Calculated properties

RhSn3 in Cmce was studied in r2SCAN, where its volume of the conventional unit cell equals 700.5 Å³, its number of atoms in the cell equals 32 and its volume per atom equals 21.89 Å³.
Ni2I3Cl in C2/m was studied in r2SCAN+U+rVV10, where its volume of the conventional unit cell equals 683.0 Å³ and its number of atoms in the cell equals 24.
Within r2SCAN+rVV10, Ba8HfTi7O24 in I4mm, no. 107 is found to have a volume of the conventional unit cell of 1038 Å³ and a number of formula units Z of 2.
RbLiHfF6 in P312, no. 149 was studied in r2SCAN, where its volume of the conventional unit cell (9 atoms) equals 153.6 Å³ and its volume per atom equals 17.07 Å³.
Sc3NiAl5 in P-62m, no. 189 was studied in r2SCAN, where its volume of the conventional unit cell (9 atoms) equals 158.0 Å³.
Within PBEsol, Zr4AgAl3 in Pmmm is found to have a volume of the conventional unit cell (Z = 1) of 151.1 Å³.
Within PBEsol, AlN in P-6m2, no. 187 is found to have a volume of the conventional unit cell of 17.66 Å³ and a number of formula units Z of 1.
SrLa4Se5 in I4/mmm was studied in PET-OMat-S (machine-learned potential), where its volume of the conventional unit cell equals 577.0 Å³ and its number of formula units Z equals 2.
Within WC, Ba3Cu2Cd2As4 in P-3m1, no. 164 is found to have a volume of the conventional unit cell (11 atoms) of 277.8 Å³ and a volume per atom of 25.26 Å³.
Within PBE+D3(BJ), ReSTe in P-6m2 is found to have a volume of the conventional unit cell (Z = 2) of 119.3 Å³.
La2Rh2Zn in C2/c, no. 15 was studied in r2SCAN+D3(BJ), where its volume of the conventional unit cell (20 atoms) equals 431.2 Å³.
AgTaPt2 in Pmm2, no. 25 was studied in r2SCAN-L, where its volume of the conventional unit cell equals 65.74 Å³ and its number of atoms in the cell equals 4.
Pt3CoGe2Si2 in Pm was studied in PBE, where its volume of the conventional unit cell equals 121.8 Å³, its number of formula units Z equals 1 and its volume per atom equals 15.22 Å³.
Within r2SCAN, ThFe3Co2 in P6/mmm, no. 191 is found to have a volume of the conventional unit cell of 90.18 Å³ and a number of formula units Z of 1.
ordered TiSn0.25Si0.75 in P2_1/m, no. 11 was studied in r2SCAN, where its volume of the conventional unit cell equals 258.2 Å³ and its number of atoms in the cell equals 16.
Hf4MoTe4 in I4/m, no. 87 was studied in r2SCAN, where its volume of the conventional unit cell (18 atoms) equals 424.6 Å³.